Calculated properties

- low-temperature orthorhombic CuLa₂O₄: r²SCAN axial strain εa (%) at a volume strain of 1% 0.26, percent change in lattice parameter b per 1% change in volume 0.22, per cent change in c-axis length for a unit-cell volume change of 1 per cent 0.52
- NiAs-type NbS: r²SCAN axial strain εa (%) at a volume strain of 1% 0.39, per cent change in c-axis length for a unit-cell volume change of 1 per cent 0.22
- Co₃Ni₄ [I4/mmm]: r²SCAN axial strain εa (%) at a volume strain of 1% 0.33, per cent change in c-axis length for a unit-cell volume change of 1 per cent 0.35
- Ge₂NiY [Cmcm]: r²SCAN axial strain εa (%) at a volume strain of 1% 0.43, percent change in lattice parameter b per 1% change in volume 0.17, per cent change in c-axis length for a unit-cell volume change of 1 per cent 0.39